Simulation summary

When InAl3Sb4 (space group I-42m) is calculated with r2SCAN, the volume of the conventional unit cell is 492.0 Å³ and the number of formula units Z is 2.

When β′-AgZn (space group Pm-3m, #221) is calculated with r2SCAN, the volume of the conventional unit cell is 31.16 Å³ and the number of formula units Z is 1.

When HfZr2Pt4As4 (space group Pm, #6) is calculated with r2SCAN, the volume of the conventional unit cell (Z = 1) is 200.2 Å³ and the volume per atom is 18.20 Å³.

When P2O5 (space group I213) is calculated with PBE, the volume of the conventional unit cell (Z = 4) is 502.9 Å³.

We ran SevenNet-0 (machine-learned potential) on NiPd (space group P-3m1) and found that its volume of the conventional unit cell is 53.21 Å³ and its number of formula units Z is 2.

We ran r2SCAN on CdSiSe2S (space group P42/mnm, #136) and found that its volume of the conventional unit cell (Z = 4) is 572.8 Å³.

We ran r2SCAN on Ti2TaMoNi2 (space group P4mm, #99) and found that its volume of the conventional unit cell is 86.87 Å³ and its number of atoms in the cell is 6.

When TiV2Rh9 (space group P4/mmm, #123) is calculated with r2SCAN, the volume of the conventional unit cell is 163.2 Å³ and the number of formula units Z is 1.

When MgLiCuSnS4 (space group I-4, #82) is calculated with r2SCAN, the volume of the conventional unit cell (16 atoms) is 340.5 Å³.

When WMoO6 (space group Pmc21, #26) is calculated with rev-vdW-DF2, the volume of the conventional unit cell is 203.6 Å³ and the number of formula units Z is 2.

When Re3NiB (space group P63/mmc, #194) is calculated with r2SCAN, the volume of the conventional unit cell (10 atoms) is 124.9 Å³ and the volume per atom is 12.49 Å³.

We ran rev-vdW-DF2 on GaBNP (space group P3m1, #156) and found that its volume of the conventional unit cell is 53.11 Å³, its number of formula units Z is 1 and its volume per atom is 13.28 Å³.

We ran PBEsol on ZrHfN2 (space group P3m1, #156) and found that its volume of the conventional unit cell is 138.8 Å³ and its number of formula units Z is 3.

When TiCrO3 (space group R-3, #148) is calculated with PBE, the volume of the conventional unit cell (hexagonal axes) is 305.2 Å³, the number of formula units Z is 6 and the volume per atom is 10.17 Å³.

We ran r2SCAN on Y2Ti2Si2O11 (space group P21/c, #14) and found that its volume of the conventional unit cell is 799.0 Å³ and its number of formula units Z is 4.

We ran PBEsol on La3HgO (space group Pm-3m, #221) and found that its volume of the conventional unit cell is 123.8 Å³ and its number of formula units Z is 1.

We ran r2SCAN on ScNi2Al2Si (space group Cmcm, #63) and found that its volume of the conventional unit cell (24 atoms) is 345.6 Å³ and its volume per atom is 14.40 Å³.

When SiSeH2 (space group P4/mmm, #123) is calculated with rev-vdW-DF2, the volume of the conventional unit cell is 55.23 Å³ and the number of atoms in the cell is 4.

We ran r2SCAN on TiNb3 (space group Fm-3m) and found that its volume of the conventional unit cell (Z = 4) is 285.4 Å³ and its volume per atom is 17.84 Å³.

When ordered Ba0.25Ca0.75Al2 (space group P3m1, #156) is calculated with PET-OMat-S (machine-learned potential), the volume of the conventional unit cell (12 atoms) is 273.9 Å³.

When wurtzite CdS is calculated with rSCAN, the volume of the conventional unit cell (4 atoms) is 100.9 Å³ and the volume per atom is 25.22 Å³.

We ran r2SCAN on HfIr3H (space group P4/mmm, #123) and found that its volume of the conventional unit cell (Z = 1) is 63.45 Å³.

When Si7C9 (space group Pmm2, #25) is calculated with r²SCAN+rVV10, the volume of the conventional unit cell (Z = 1) is 212.3 Å³.

When Sr2ZnWO6 (space group I4/m, #87) is calculated with PBEsol, the volume of the conventional unit cell is 248.4 Å³ and the number of atoms in the cell is 20.

When Ba2CeTaO6 (space group C2/m, #12) is calculated with r²SCAN+U, the volume of the conventional unit cell (20 atoms) is 319.6 Å³.

When SrPt4P6 (space group C2/c, #15) is calculated with PET-OMat-S (machine-learned potential), the volume of the conventional unit cell is 777.1 Å³, the number of formula units Z is 4 and the volume per atom is 17.66 Å³.

We ran PBE on rock-salt SnSe (space group Fm-3m) and found that its volume of the conventional unit cell is 223.0 Å³ and its number of atoms in the cell is 8.

When B2 ScRh is calculated with PET-OMat (a learned potential that was trained on PBE), at its own relaxed structure and not DFT's, the volume of the conventional unit cell is 33.76 Å³, the number of formula units Z is 1 and the volume per atom is 16.88 Å³.

When FeCo2Al4 (space group I4/mmm, #139) is calculated with r²SCAN-L, the volume of the conventional unit cell is 180.0 Å³ and the number of formula units Z is 2.

We ran MS-B86bl on B4N2PAs (space group P3m1, #156) and found that its volume of the conventional unit cell (8 atoms) is 74.96 Å³ and its volume per atom is 9.370 Å³.

We ran HSE06 on KAlSeTe (space group I212121, #24) and found that its volume of the conventional unit cell is 528.2 Å³ and its number of formula units Z is 4.

We ran r2SCAN on Sb4SSe5 (space group C2/m, #12) and found that its volume of the conventional unit cell is 583.2 Å³ and its number of formula units Z is 2.